Compound	Space group	Case	Functional	Result
Sr3Ir4Sn4	I-43m	-	DFT-r2SCAN	400–700 nm absorption cross section per volume of a sphere in water in the small-particle limit 15 μm²/μm³; 700–1350 nm absorption cross section per volume of a sphere in water in the small-particle limit 7.3 μm²/μm³
InSbS4	P2/m	(011) surface	r2SCAN+rVV10	specific surface energy 0.3 J m-2